Computed values

Q: What does r2SCAN+rVV10 give for Rb3S2Te (#189)?
A: The average QTAIM atomic volume of Rb is 30.5 Å3, the average QTAIM atomic volume of Te is 52.5 Å3 and the average QTAIM atomic volume of S is 37.8 Å3.

Q: What does GGA-PBEsol give for MgV4Co5 (P4/mmm)?
A: The D(E) averaged from about 0.2 eV below to about 0.2 eV above EF is 0.997 states/eV per atom, the spin polarization around the Fermi energy is 47.38 % and the maximum local spin moment is 1.221 Bohr magnetons.